Computed values

1. HgZn4Te5 (space group R3m), +2% uniaxial strain along [0001]: HSE06 calculated band gap 1.16 eV
2. Fm-3m Rh (111) grown on P42/mnm MgF2 (101): r²SCAN+rVV10 (remark: this method failed a lab check: work of separation) work of separation 0.75 J/m²
3. Hg3SSe2 (space group P3m1): PBE0 (remark: doubtful: the k-mesh, or the interpolation on it, may be too coarse) calculated smallest direct gap 0.570 eV
4. Ag12TeO7 (space group R-3): r²SCAN calculated band gap 0.00 eV